Computed values

At the PBEsol+DMFT level, Hf₃ZrRh₂ (P4mm) shows an electronic specific-heat coefficient γ of 11.142 mJ/(mol K²).
At the PBEsol+DMFT level, a (001) slab of Ru₂Co₃ (about 13 Å thick ({110} on the underlying cubic axes)) shows an electronic specific-heat coefficient γ of 48.750 mJ/(mol K²).
According to PBEsol+DMFT, ScRhAgAu (Pmmm) has an electronic specific-heat coefficient γ of 1.316 mJ/(mol K²).
At the PBEsol+DMFT level, Nb₂MnFeIr₂Al₂ (P-4m2) (+0.75% biaxial strain in the (001) plane) shows an electronic specific-heat coefficient γ of 36.504 mJ/(mol K²).
According to PBEsol+DMFT, NbPd (P4/mmm) has an electronic specific-heat coefficient γ of 4.566 mJ/(mol K²).
According to PBEsol+DMFT, the IrCo(10-11) surface (P-3m1) (6.6 Å film) has an electronic specific-heat coefficient γ of 35.54 mJ/(mol K²).
At the PBEsol+DMFT level, Pt₁₀CuNi (Imm2) shows an electronic specific-heat coefficient γ of 57.10 mJ/(mol K²).
At the PBEsol+DMFT level, B19 TiPt (Pmma) (+3% uniaxial strain along [010]) shows an electronic specific-heat coefficient γ of 6.852 mJ/(mol K²).
According to PBEsol+DMFT, the Co₂Ni₇(11-20) surface (P-31m) (4.2 Å film) has an electronic specific-heat coefficient γ of 315.90 mJ/(mol K²).
According to PBEsol+DMFT, FeWP₂ (P-6m2) has an electronic specific-heat coefficient γ of 7.980 mJ/(mol K²).
At the PBEsol+DMFT level, MnPbAl₂ (I4/mmm) (on the lattice of MnGaAl2) shows an electronic specific-heat coefficient γ of 54.12 mJ/(mol K²).
At the PBEsol+DMFT level, Co₂Ni₂SnGe (Pmc2₁) shows an electronic specific-heat coefficient γ of 20.652 mJ/(mol K²).
At the PBEsol+DMFT level, Sc4ZrFe5 (P4/mmm) (at 6 GPa) shows an electronic specific-heat coefficient γ of 81.01 mJ/(mol K²).
At the PBEsol+DMFT level, Pt₁₀CoNi (P2/m) (remark: not the ground state) shows an electronic specific-heat coefficient γ of 124.8 mJ/(mol K²).
According to PBEsol+DMFT, Ba2PtNiSb2 (P-6m2) has an electronic specific-heat coefficient γ of 39.276 mJ/(mol K²).
According to PBEsol+DMFT, Co₄ZnSi₃ (R3) (-2.4% biaxial strain in the (0001) plane, other dimensions held) has an electronic specific-heat coefficient γ of 25.656 mJ/(mol K²).
At the PBEsol+DMFT level, a two-dimensional (2D) nanosheet of cobalt(II) telluride (CoTe) (P4/nmm) (4 layers) shows an electronic specific-heat coefficient γ of 7.236 mJ/(mol K²).
At the PBEsol+DMFT level, VPt₇ (Fm-3m) shows an electronic specific-heat coefficient γ of 48.448 mJ/(mol K²).
According to PBEsol+DMFT, BaMnGa₂Ge (P4/mmm) (-1.2% biaxial strain in the (100) plane) has an electronic specific-heat coefficient γ of 6.530 mJ/(mol K²).
According to PBEsol+DMFT, NiAl₂ (Immm) has an electronic specific-heat coefficient γ of 2.133 mJ/(mol K²).
According to PBEsol+DMFT, the (11-20) surface of Co3Ni (R-3m) (4.9 Å film) has an electronic specific-heat coefficient γ of 97.04 mJ/(mol K²).
According to PBEsol+DMFT, Ti₄CrS₄ (I4/m) has an electronic specific-heat coefficient γ of 12.465 mJ/(mol K²).
According to PBEsol+DMFT, ZrTi3Te8 (R-3m) (-0.5% uniaxial strain along [1-100]) has an electronic specific-heat coefficient γ of 9.17 mJ/(mol K²).
According to PBEsol+DMFT, Mo₂NiGa (F-43m) has an electronic specific-heat coefficient γ of 12.156 mJ/(mol K²).